Simulation summary

Task: estimate the r²SCAN+rVV10 result for Cl₅KMgZn (C2/c).
Answer: cell volume V (Z = 4) 796.8 Å³ and volume per atom 24.90 Å³

Task: estimate the GGA-PBE result for GeN₂Sr (P4/nmm).
Answer: cell volume (8 atoms) 115.2 Å³

Task: estimate the r2SCAN meta-GGA result for Mn5Co6Al (Cmmm).
Answer: conventional cell volume (Z = 2) 273.8 Å³

Q: What does r²SCAN+U give for BFeGaO₁₂P₃ (P6₃)?
A: The unit cell volume is 408.2 Å³ and the number of atoms in the cell is 36.

Q: What does MACE-MPA-0 (machine-learned potential) give for K₃AuO (potassium auride oxide) (Pm3̄m)?
A: The unit cell volume (Z = 1) is 146.3 Å³.

Task: estimate the BEEF-vdW result for As₄BeGe₂Mg (I4̄).
Answer: volume of the unit cell 371.0 Å³, number of formula units Z 2 and volume per atom 23.19 Å³

Task: estimate the HSE06 hybrid DFT result for Cu₃Ga₃SiTe₈ (P4̄).
Answer: unit-cell volume 429.0 Å³, number of formula units Z 1 and volume per atom 28.60 Å³

Task: estimate the r²SCAN+rVV10 result for C₁₈H₁₆CoN₁₄O₂ (P1̄).
Answer: cell volume V 493.2 Å³ and number of atoms in the cell 51

Q: What does r2SCAN meta-GGA give for F₇ScZr (Amm2)?
A: The volume of the unit cell (Z = 2) is 281.7 Å³.

Task: estimate the r2SCAN meta-GGA result for Ag₃Sb (Fm3̄m).
Answer: cell volume V 316.0 Å³ and number of atoms in the cell 16

Task: estimate the PET-OMat-S (machine-learned potential) result for AlGaP₂ (P3m1).
Answer: volume of the conventional unit cell 167.1 Å³ and number of formula units Z 2

Task: estimate the LAK result for NaHgAs (P4/nmm).
Answer: unit cell volume 152.2 Å³ and number of formula units Z 2

Task: estimate the PET-MAD-S 1.6 (machine-learned potential) result for BiCu₄In₃ (Pmm2).
Answer: unit-cell volume (Z = 1) 153.2 Å³

Q: What does HSE06 hybrid DFT give for K4BeP2 (R-3m)?
A: The cell volume (hexagonal axes) is 677.2 Å³ and the number of formula units Z is 3.

Task: estimate the r2SCAN meta-GGA result for Ca₄LaMg₅ (P4/mmm).
Answer: unit cell volume 315.1 Å³ and number of atoms in the cell 10

Q: What does PET-OMAD-S (machine-learned potential) give for Al₂Ca₃Se₆ (R3)?
A: The cell volume (hexagonal axes) is 912.8 Å³, the number of atoms in the cell is 33 and the volume per atom is 27.66 Å³.

Task: estimate the optB88-vdW result for Al₂CoIr (Fm3̄m).
Answer: conventional cell volume (Z = 4) 206.4 Å³

Task: estimate the HSE06 hybrid DFT result for As₃Nb₃PSb₂Ta₃ (C2).
Answer: cell volume V (Z = 2) 435.9 Å³

Q: What does r²SCAN+rVV10 give for Ge₂P₂Se₆ (R3̄)?
A: The cell volume V (hexagonal axes, Z = 3) is 749.7 Å³ and the volume per atom is 24.99 Å³.

Q: What does PET-MAD-S 1.6 (machine-learned potential) give for Sc2ZrAl6 (P6/mmm)?
A: The volume of the conventional unit cell is 162.3 Å³ and the number of formula units Z is 1.

Task: estimate the r²SCAN+U result for F₆Na₂U (P321).
Answer: cell volume V (Z = 1) 114.2 Å³

Task: estimate the GGA-PBE result for CeIrPt₂Si₂ (Cmmm).
Answer: cell volume V (12 atoms) 207.6 Å³

Task: estimate the DFT-LDA result for SSe₂Sn₃Te₃ (P3m1) (remark: doubtful: it relaxed to a cell whose proportions differ from the given one's by over 8%).
Answer: unit cell volume (Z = 1) 237.0 Å³

Task: estimate the r2SCAN meta-GGA result for BaO₈P₂Zn₂ (P2₁/c).
Answer: volume of the unit cell (Z = 4) 767.5 Å³

Q: What does DFT-LDA give for Sr2Nb2O7 (Cmc21)?
A: The cell volume is 584.3 Å³ and the number of atoms in the cell is 44.

Q: What does GGA-PBEsol give for AuGaGeSe₄ (I4̄)?
A: The cell volume V (Z = 2) is 338.9 Å³.

Q: What does PBE+U give for AgMnCrF6 (P321)?
A: The cell volume (Z = 3) is 369.6 Å³.

Q: What does rVV10 give for NbS₆Se₂W₃ (Amm2)?
A: The volume of the conventional unit cell (24 atoms) is 470.0 Å³.

Task: estimate the r²SCAN+D3(BJ) result for BeTe (beryllium telluride) (R3̄m).
Answer: volume of the unit cell (hexagonal axes) 281.0 Å³ and number of formula units Z 6

Task: estimate the r2SCAN meta-GGA result for Ba2MgS2BrCl (I4mm).
Answer: volume of the conventional unit cell (Z = 2) 402.0 Å³

Task: estimate the r2SCAN meta-GGA result for Ga7P4Sb3 (R3m).
Answer: unit cell volume (hexagonal axes) 999.2 Å³ and number of formula units Z 3

Task: estimate the r²SCAN+U result for CrF₆Nb (I4/mmm).
Answer: volume of the unit cell (Z = 2) 275.8 Å³